- SrLaAsSe (space group R3m), vacant arsenic site: DD-RSH-CAM (remark: further charges may be stable) ε(3+/2+) − Ev 0.47 eV, Ec − ε(3+/2+) 0.99 eV, ε(2+/1+) − Ev 1.34 eV, Ec − ε(2+/1+) 0.12 eV, ε(1+/0) − Ev 1.45 eV, Ec − ε(1+/0) 0.02 eV
- SrCa3Hf4O12 (space group Pm), N on O's site, site 2c at 0.69 0.31 0.66: DD-RSH-CAM (remark: further charges may be stable) ε(3+/2+) − Ev 2.50 eV, Ec − ε(3+/2+) 5.01 eV, ε(2+/1+) − Ev 2.57 eV, Ec − ε(2+/1+) 4.94 eV, ε(1+/0) − Ev 2.86 eV, Ec − ε(1+/0) 4.65 eV
- Mg6CdZnO8 (space group P4/mmm), In on Cd's site: HSE06 (remark: further charges may be stable) ε(1+/0) − Ev 2.94 eV, Ec − ε(1+/0) 0.02 eV
- ZnSiAsP (space group Cc), Dy on Zn's site: HSE06 (remark: 4f levels left out) ε(1+/0) − Ev 1.77 eV, Ec − ε(1+/0) 0.04 eV
- monoclinic WO3 (space group P21/c), sulfur dopant on an oxygen site, atomic position 4e: 0.22, 0.04, 0.51: r2SCAN with HSE06 band edges (remark: further charges may be stable) ε(4+/0) − Ev 2.33 eV, Ec − ε(4+/0) 0.57 eV
- pyrophyllite dehydroxylate (Al2Si4O11), aluminum-on-silicon antisite defect, crystallographic site 2i, (x, y, z) = (0.41, 0.14, 0.3): DD-RSH-CAM (remark: further charges may be stable) ε(0/1−) − Ev 3.17 eV, Ec − ε(0/1−) 5.96 eV
- Ba4Nb2TeO12 (space group R3m), iron dopant on a niobium site, at (0, 0, 0.29), Wyckoff 3a: HSE06 (remark: further charges may be stable) ε(0/1−) − Ev 0.70 eV, Ec − ε(0/1−) 3.73 eV, ε(1−/2−) − Ev 0.74 eV, Ec − ε(1−/2−) 3.69 eV, ε(2−/4−) − Ev 3.07 eV, Ec − ε(2−/4−) 1.36 eV
- HfO2 (space group Pca21), oxygen–silicon complex (O_i–Si_Hf): r2SCAN (remark: some electrons of Si_Hf–O_i(-4) may be the host's own) ε(2−/4−) − Ev 4.61 eV
- Na8Ga2O7 (space group P21/c), vacant gallium site, atomic position 4e: 0.19, 0.72, 0.15: r2SCAN with HSE06 band edges (remark: further charges may be stable) ε(1−/2−) − Ev 2.36 eV, Ec − ε(1−/2−) 1.62 eV, ε(2−/3−) − Ev 3.24 eV, Ec − ε(2−/3−) 0.74 eV
- monoclinic SrAl2O4, interstitial oxygen: r2SCAN with HSE06 band edges ε(1+/0) − Ev 0.70 eV, Ec − ε(1+/0) 5.25 eV, ε(0/1−) − Ev 2.73 eV, Ec − ε(0/1−) 3.22 eV, ε(1−/2−) − Ev 3.03 eV, Ec − ε(1−/2−) 2.92 eV
- hexagonal GaTe (space group P63/mmc), nitrogen dopant on a tellurium site: r2SCAN+rVV10 with HSE06 band edges ε(0/1−) − Ev 0.04 eV, Ec − ε(0/1−) 0.86 eV
- ordered In0.75Al0.25Sb (space group P-43m), vacant aluminum site: r2SCAN+rVV10 with HSE06 band edges ε(1+/3−) − Ev 0.39 eV, Ec − ε(1+/3−) 0.45 eV
- a-Al40O60 (at.%), gadolinium dopant on an aluminum site, average over sites: r2SCAN (remark: the same calculation in HSE06 failed its lab check; a learned potential made the glass) ε(1+/0) − Ev 0.15 eV, ε(0/1−) − Ev 4.54 eV
- a-Ge33.33O66.67 (at.%), cobalt dopant on a germanium site, average over sites: r2SCAN (remark: the same calculation in HSE06 failed its lab check; a learned potential made the glass) ε(1+/0) − Ev 0.20 eV, ε(0/1−) − Ev 2.23 eV, ε(1−/2−) − Ev 4.04 eV
- Hg2CdTe3 (space group Cc), vacant mercury site, at (0, 0.08, 0), Wyckoff 4a: HSE06 (remark: further charges may be stable) ε(2+/0) − Ev 0.02 eV, Ec − ε(2+/0) 0.45 eV, ε(0/2−) − Ev 0.25 eV, Ec − ε(0/2−) 0.23 eV
- wurtzite AlN (space group P63mc), yttrium–sulfur complex (Y_Al–S_N): r2SCAN ε(1+/0) − Ev 4.47 eV